Simulation summary

Sc5Zr5Ga6 [Amm2, orthorhombic] / DFT-r2SCAN / highest vibration at Γ, without the longitudinal shift 300 cm⁻¹ / lowest optical vibration 33 cm⁻¹ / root-mean-square frequency of the vibrations 170 cm⁻¹
CsH2PO3 [P21/c, monoclinic] / DFT-r2SCAN / highest vibration at Γ, without the longitudinal shift 3056 cm⁻¹ / strongest Raman line between 700 and 1400 cm⁻¹ 1056 cm⁻¹ / scattering efficiency of the strongest Raman line between 700 and 1400 cm⁻¹ 40.3 10⁻⁹ per cm and steradian / share of the strongest Raman line between 700 and 1400 cm⁻¹ in the spectrum's area 16 % / scattering efficiency of all the Raman lines between 700 and 1400 cm⁻¹, longitudinal ones aside 80.9 10⁻⁹ per cm and steradian
langasite Ba3Fe3TaSi2O14 / DFT-r2SCAN / highest vibration at Γ, without the longitudinal shift 989 cm⁻¹ / share of the strongest infrared line in the strength of all 21 % / strength of the strongest infrared line 4449 km/mol per formula unit / strength per volume of all the infrared lines 63.03 km/mol per Å³ / frequency of the strongest infrared line 537 cm⁻¹
pyrochlore Lu2Ti2O7 [Fd-3m, cubic] / DFT-r2SCAN / highest vibration at Γ, without the longitudinal shift 802 cm⁻¹ / strongest Raman line between 120 and 400 cm⁻¹ 305 cm⁻¹ / scattering efficiency of the strongest Raman line between 120 and 400 cm⁻¹ 690.6 10⁻⁹ per cm and steradian / share of the strongest Raman line between 120 and 400 cm⁻¹ in the spectrum's area 59 % / scattering efficiency of all the Raman lines between 120 and 400 cm⁻¹, longitudinal ones aside 828.4 10⁻⁹ per cm and steradian